DFT results

compound	functional	remark	result
C(0001) (P6₃/mmc)/GaN(110) (F4̄3m)	r2SCAN+rVV10	this method failed a lab check: work of separation	interface separation energy 0.38 J/m²
RbSmSe₂(0001) (R3̄m)/BaHCl(001) (P4/nmm)	r2SCAN+rVV10	-	interface separation energy 0.128 J/m²; shortest film–substrate distance 3.55 Å; dipole potential step across the interface -0.410 eV
ErMg(100) (Pm3̄m)/LaCuO₂(011̄2) (R3̄m)	r2SCAN+rVV10	this method failed a lab check: work of separation	interface separation energy 1.68 J/m²
Nb₂₁S₈(110) (I4/m)/AlSb(110) (F4̄3m)	r2SCAN+rVV10	this method failed a lab check: work of separation	interface separation energy 2.85 J/m²
HfGe₂(010) (Cmcm)/Ti₃AlN(100) (Pm3̄m)	r2SCAN+rVV10	-	interface separation energy 2.99 J/m²; shortest film–substrate distance 2.27 Å; contact potential difference (CPD) 0.53 eV
Pm-3m MgAu(110) on P63/mcm Zr5Al3C(10-10)	r2SCAN+rVV10	-	interface separation energy 2.79 J/m²; shortest film–substrate distance 2.53 Å; contact potential difference (CPD) -0.59 eV
SrO(100) (Fm3̄m)/Zr₃GeO₈(001) (I4̄2m)	r2SCAN+rVV10	-	interface separation energy 1.40 J/m²; shortest film–substrate distance 2.17 Å; dipole potential step across the interface -2.94 eV
Pd₂B(110) (Pnnm)/Ru(0001) (P6₃/mmc)	r2SCAN+rVV10	-	interface separation energy 3.33 J/m²; shortest film–substrate distance 2.12 Å; contact potential difference (CPD) -0.767 eV
Fm-3m Au(111) on R-3c Al2O3(01-12)	r2SCAN+rVV10	this method failed a lab check: work of separation	interface separation energy 0.884 J/m²
Sb(0001) bonded to RuSi(110) (caesium chloride structure)	r2SCAN+rVV10	-	work of interfacial separation per unit area 1.14 J/m²; work of adhesion (capped at twice the metal surface energy) 0.60 J/m²; equilibrium contact angle 0 °; interface distance d_int 2.48 Å
Cm AlGa3N4(010) [wurtzite (11-20)] on P63/mmc MoSe2(0001)	r2SCAN+rVV10	-	interface separation energy 0.38 J/m²; shortest film–substrate distance 3.00 Å; dipole potential step across the interface 0.35 eV
In(101) (I4/mmm)/HoHg(111) (Pm3̄m), fit 4	r2SCAN+rVV10	-	interface separation energy 2.00 J/m²; shortest film–substrate distance 3.15 Å; contact potential difference (CPD) 1.25 eV
P-3m1 HfSe2(0001) on P-3m1 ZrSe2(0001)	r2SCAN+rVV10	-	interface separation energy 0.318 J/m²; shortest film–substrate distance 3.74 Å; dipole potential step across the interface -0.0360 eV
W(110) on HfSi(210) (FeB structure)	r2SCAN+rVV10	-	work of interfacial separation per unit area 4.23 J/m²; work of adhesion (capped at twice the metal surface energy) 4.23 J/m²; equilibrium contact angle 85 °; interface distance d_int 1.91 Å
Ag(001) on Ta2C(01−12) (anti-CdI2 structure)	r2SCAN+rVV10	-	work of interfacial separation per unit area 2.65 J/m²; work of adhesion (capped at twice the metal surface energy) 2.59 J/m²; equilibrium contact angle 0 °; interface distance d_int 1.85 Å
MgTiO₃(011̄2) (R3̄)/Si₂N₂O(110) (Cmc2₁)	r2SCAN+rVV10	-	interface separation energy 3.05 J/m²; shortest film–substrate distance 1.65 Å; dipole potential step across the interface -1.12 eV
BiFeO₃(112̄0) (R3c)/Si₃Ge(112) (P4̄m2) [diamond structure (110)]	r2SCAN+rVV10	-	interface separation energy 2.54 J/m²; shortest film–substrate distance 1.65 Å; dipole potential step across the interface -0.28 eV
TaN(112̄0) (P6̄m2)/TaO₂(100) (P4₂/mnm), fit 2	r2SCAN+rVV10	-	interface separation energy 2.73 J/m²; shortest film–substrate distance 2.08 Å; contact potential difference (CPD) 0.295 eV
Pt(110) (Fm3̄m)/Tl₂PtCl₆(110) (Fm3̄m)	r2SCAN+rVV10	this method failed a lab check: work of separation	interface separation energy 0.843 J/m²
W(110) bonded to N-terminated Ta₂N(112̄1) (ε-Fe2N structure)	r2SCAN+rVV10	-	work of interfacial separation per unit area 3.91 J/m²; work of adhesion (capped at twice the metal surface energy) 3.91 J/m²; equilibrium contact angle 90 °; interface distance d_int 1.39 Å
CuAlO₂(101̄0) (P6₃/mmc)/RuP₂(101) (Pnnm)	r2SCAN+rVV10	-	interface separation energy 1.01 J/m²; shortest film–substrate distance 1.70 Å; dipole potential step across the interface -1.06 eV
MgH₂(110) (P4₂/mnm)/LaCuO₂(011̄2) (R3̄m)	r2SCAN+rVV10	-	interface separation energy 1.14 J/m²; shortest film–substrate distance 2.01 Å; dipole potential step across the interface 1.22 eV
GeAsSe(001) (Pnna)/TeO₃(011̄2) (R3̄c)	r2SCAN+rVV10	-	interface separation energy 0.98 J/m²; shortest film–substrate distance 1.78 Å; dipole potential step across the interface -3.18 eV
Mg₂SiO₄(101) (Pnma)/Zn₂SnO₄(101) (Imma) [spinel (111)]	r2SCAN+rVV10	-	interface separation energy 2.16 J/m²; shortest film–substrate distance 1.93 Å; dipole potential step across the interface -0.07 eV